DFT results

Q: What does PBE0 give for LuHgF5 [P63/m]?
A: The total magnetization is 0.00 μB per formula unit.

Task: estimate the LAK result for WVO4 [I-4m2] (remark: another spin order may be lower).
Answer: magnetic moment per formula unit 2.78 μB

Task: estimate the r²SCAN result for Hf3GeO8 [I-42m].
Answer: total magnetization 0.00 μB per formula unit

Task: estimate the r²SCAN result for MnNb [Pm-3m].
Answer: total spin moment 0.00 μB per formula unit

Task: estimate the r²SCAN result for Li2Al3Sn [P4/mmm].
Answer: magnetic moment 0.00 μB per formula unit

Task: estimate the r²SCAN result for Ga6FeY2 [Fm-3m].
Answer: net magnetic moment 2.09 μB/formula unit

Task: estimate the r2SCAN+rVV10 result for Zr3CsTe2 [P4/nmm].
Answer: total magnetic moment 0.00 μB per formula unit

Q: What does r²SCAN give for pyrite-type zinc difluoride?
A: The total magnetic moment is 0.00 μB per formula unit.

Q: What does r²SCAN give for Cr2AgYO8 [I-4m2]?
A: The magnetic moment is 0.00 μB per formula unit.

Task: estimate the r²SCAN result for Ta6VK2O18 [C2/m] (remark: another spin order may be lower).
Answer: net moment per formula unit 1.00 μB

Q: What does r²SCAN give for MnNbSi [F-43m]?
A: The net moment is 2.00 μB/formula unit.

Task: estimate the r²SCAN result for V3Ta3C [Fd-3m].
Answer: magnetic moment per formula unit 0.00 μB